DFT results

Task: estimate the r2SCAN+rVV10 result for monoclinic intermetallic Cu$_3$InAlBi$_3$ in P2$_1$/c.
Answer: magnetic moment 0.00 μB per formula unit

Task: estimate the HSE06 result for rhombohedral potassium neodymium oxide (KNdO$_2$) in R$\bar{3}$m (remark: 4f moments left out).
Answer: magnetic moment 0.00 μB/formula unit

Q: What does r2SCAN give for MgRu in C2221?
A: The magnetic moment is 0.25 μB/formula unit.

Q: What does r2SCAN give for monoclinic indium zirconium sulfide (InZr$_2$S$_4$) in P2/m?
A: The net magnetic moment is 0.00 μB/formula unit.

Task: estimate the r2SCAN+D4 result for monoclinic CuSe$_2$Cl in P2$_1$/c.
Answer: magnetic moment per formula unit 0.00 μB

Q: What does HSE06 give for orthorhombic LiGaSe$_2$ (lithium gallium selenide) in Pna2$_1$?
A: The total magnetic moment is 0.00 μB/formula unit.

Q: What does r2SCAN give for hexagonal intermetallic CaAu$_2$Zn$_3$ in P6/mmm?
A: The total magnetic moment is 0.00 μB/formula unit.

Task: estimate the r2SCAN result for rhombohedral intermetallic MnFe$_4$NiAl$_4$ in R3m.
Answer: total spin moment 0.00 μB/formula unit